First-principles data

We ran DFT-PBEsol on Pd2CuPb (P-6m2) (at 4 gigapascals) and found that its calculated band gap is 0.00 eV.